Q: What does r²SCAN give for GaAu2Ba8 (Cm)?
A: The net μ_spin (SOC) is 0.51 μB per formula unit.

Q: What does r²SCAN give for Co3Sc4Sb4 (Pm)?
A: The net μ_spin (SOC) is 2.85 μB per formula unit.

Q: What does r²SCAN give for SnTi5Sb2 (I4/mcm)?
A: The net μ_spin (SOC) is 0.68 μB per formula unit.

Q: What does r²SCAN give for Sc3Zr3RhTe2 (P-62m)?
A: The net μ_spin (SOC) is 1.01 μB per formula unit.